FrTl2NbS4 (space group I-42m) by PET-MAD-S 1.6+D3(BJ) (machine-learned potential) → min. optical phonon freq. at Γ (imag. as negative) -25.12 cm-1
Sr2BiSbO2Te3 (space group No. 8) by PBEsol+D3 → theoretical E_g 0.64 eV
Tl2HfF6 (space group No. 164) by r2SCAN → average Bader charge of Tl 0.91 e, average Bader charge of Hf 2.89 e, average Bader charge of F -0.78 e
Cs3CdGaS4 (space group No. 19), temperature: 300 by r2SCAN → κ_L along c at 300 K (r2SCAN-BTE) 0.26 W m-1 K-1
ScNbSnC (space group P63mc) by r2SCAN (remark: metallic, and in good metals electrons carry most of the heat) → bulk/shear modulus ratio 1.57, compressional wave velocity 6.09 km s⁻¹, transverse elastic wave velocity v_t 3.58 km s⁻¹, average elastic wave velocity v_m 3.96 km s⁻¹, Debye temperature 462 K, glass limit of κ_lat 1.1 W m-1 K-1
Fe5Ga3Si2 (space group No. 63) by r2SCAN → N(E_F) 0.43 per eV per atom
SrRhTeO6 (space group No. 149) by r²SCAN shifted to the HSE06 gap → theoretical excess of the optical onset over the energy gap 0.02 eV, energy at which direct absorption first reaches 10 per micrometre 2.03 eV, 589 nm absorption coefficient due to k-conserving transitions 16 per μm, ideal solar cell efficiency for a 0.5 μm thick absorber with direct absorption only 21.4 %
Rb2NaMoF6 (space group No. 225) by r²SCAN+U → average second-order on-site IFC of Rb atoms 34 N/m, average second-order on-site IFC of Na atoms 74 N/m, average second-order on-site IFC of Mo atoms 466 N/m, average second-order on-site IFC of F atoms 98 N/m
interface between RuAl(110) and antifluorite-structured Li2O(111) by r²SCAN+rVV10 with HSE06 band edges → n-type SBH 4.27 eV
Hf2Pd3Au4 (space group No. 12), uniaxially strained by +0.8% along [010] by r2SCAN → unit-cell parameter a 9.316 angstrom, unit-cell parameter b 4.029 angstrom, cell parameter along the c axis 8.699 angstrom, density 15.95 g/cm^3, mean distance to the closest neighbouring atom 2.805 angstrom, shortest Pd–neighbor distance in the first coordination shell 2.755 angstrom
Hf2CrNi (space group P4/mmm) by OFR2 → net spin moment 0.20 μB per atom
BaSrCa2Pt (space group P4/mmm) by r2SCAN → μ_0M_s 0.034 T, Fermi-level spin polarization -36 %
Ag2NbV2S6 (space group No. 2) by r2SCAN → effective hole mass 18° away from the [1−10] direction 1.1 m_0, effective hole mass 17° away from the [01−1] direction 1.5 m_0, effective hole mass 12° away from the [111] direction 1.7 m_0
BaN4 (space group No. 2) by r2SCAN → average volume of barium atoms by Bader partitioning 24.9 Å³, average volume of nitrogen atoms by Bader partitioning 14.5 Å³
YZn2Si2 (space group No. 139) by r2SCAN → electric field gradient V_zz at Y 3.88 ×10²¹ V/m², Y-site field-gradient asymmetry parameter 0.00, electric field gradient V_zz at Zn -1.86 ×10²¹ V/m², Zn-site field-gradient asymmetry parameter 0.00, Zn NQCC (absolute value) 5.48 MHz, highest Zn NQR frequency 1.64 MHz
FeRhPd6 (space group No. 123) by r2SCAN → theoretical E_g 0.00 eV
NiInGa2 (space group No. 63) by r2SCAN → reflectance at 450 nm 63 %, reflectance at 550 nm 67 %, reflectance at 633 nm 67 %, reflectance at 650 nm 67 %
amorphous indium-germanium-tellurium (15 at.% In, 15 at.% Ge and 70 at.% Te) by r²SCAN+rVV10 (remark: a learned potential made the glass; this method failed its lab check; its conductivities tend to be low) → diffuson thermal conductivity (Allen-Feldman) at 300 K 0.131 W m-1 K-1, heat diffusivity at 300 K 0.113 mm²/s
Cs3La2DySe6 (space group No. 12) by r²SCAN+rVV10 → energy separation between the two highest valence bands 0.00 eV
P63/mmc Nd(0001) on Fm-3m CaO(100) by r²SCAN+rVV10 with HSE06 band edges (remark: this method failed a lab check: a barrier's change between two metals on one substrate; 4f levels left out) → n-type SBH 1.05 eV, p-type SBH 4.26 eV
InScAl6N8 (space group No. 156) by PBEsol → enthalpy of formation -1.24 eV per atom
C8H6N4O2 (space group P21/c) by r²SCAN+rVV10 → a-axis hole mass m_h,a 0.97 m_0
InGaBi2S2 (space group Cm), +3.38% shear strain between [001] and [010] by LDA → min. optical phonon freq. at Γ (imag. as negative) 43.53 cm-1
BaZn2(BO3)2 (space group P-1) by r2SCAN → C44 22.5 GPa, C55 33.3 GPa, C66 35.4 GPa, C14 -9.4 GPa, C15 35.3 GPa, C16 2.2 GPa